First-principles data

When rhombohedral LaCeTeF4 in R3m is calculated with DFT-HSE06, the largest atomic moment is 0.95 μB, the magnetisation is 0.09 T and the lead of parallel spins over the best other order is 0.0 meV per magnetic atom.
We ran r²SCAN+U on monoclinic Mn2WF7 in C2/m and found that its largest atomic moment is 4.18 μB, its magnetisation is 0.00 T and its lead of parallel spins over the best other order is -17 meV per magnetic atom.